First-principles data

BaCaCoN2 (space group C2/m) by r2SCAN meta-GGA -> mean separation ⟨d⟩ between cobalt and its 3 closest neighbors 1.845 Å